| crystal | symmetry | case | functional | work function φ [eV] |
|---|---|---|---|---|
| hexagonal Zr5Al3C (zirconium aluminum carbide) | P63/mcm, No. 193 | (10-11) facet, outermost layer a half-occupied layer of ZrAl, subsurface ZrAl and ZrAl | DFT (r2SCAN) | 3.65 |
| hexagonal intermetallic YbNi5 | P6/mmm, No. 191 | (0001) facet, outermost layer YbNi2, subsurface 3 Ni | DFT (r2SCAN) | 4.22 |
| tetragonal Nb5Ge3 (niobium germanide) | I4/mcm, No. 140 | (110) facet, outermost layer 2 Ge, subsurface 2 Nb | DFT (r2SCAN) | 4.80 |
| tetragonal Zn2SnSiAs4 | I-4, No. 82 | (101) facet, outermost layer As, subsurface Zn | DFT (r2SCAN) | 5.00 |
| tetragonal YCuP2 (yttrium copper phosphide) | P4/nmm, No. 129 | (112) facet, outermost layer P, subsurface Y | DFT (r2SCAN) | 4.18 |
| rhombohedral Sc4Au3Ge (scandium gold germanide) | R-3m, No. 166 | (10-10) facet, 4.1 Å thick | hybrid DFT (HSE06) | 3.30 |
| thiospinel CuTi2S4 | - | (100) facet | DFT (r2SCAN) | 5.01 |
| Mo3Al2C | P4132 | (110) surface | DFT (r2SCAN) | 4.35 |
| orthorhombic Ni3B (trinickel boride) | Pnma, No. 62 | (001) facet, spin-restricted | DFT (r2SCAN) | 5.06 |
| orthorhombic Ti5Si4 (titanium silicide) | Pnma, No. 62 | (001) facet, outermost layer a half-occupied layer of Ti, subsurface 2 Si, Si, Si, 4 Ti, 4 Ti, Si, Si, 2 Si, 2 Ti and 2 Si | DFT (r2SCAN) | 4.17 |
| trigonal Hf2O (hafnium oxide) | P-31m, No. 162 | (0001) facet | r2SCAN+rVV10 | 4.11 |
| hexagonal Sc3AgAl3Si2 (scandium silver aluminum silicide) | P-62m, No. 189 | (10-10) facet, outermost layer Sc, subsurface Si | DFT (r2SCAN) | 3.24 |
| Ti5Pd | Cmmm | (100) surface, 6.6 Å film | SG4 | 4.16 |
| orthorhombic intermetallic WIr2 | Pnma, No. 62 | (010) facet | DFT (r2SCAN) | 5.21 |
| tetragonal intermetallic RuPdAl2 | P4/mmm, No. 123 | (001) facet, outermost layer Al, subsurface Ru | DFT (r2SCAN) | 2.86 |
| Ti2NbAl | Cmcm | (221) surface | DFT (r2SCAN) | 4.31 |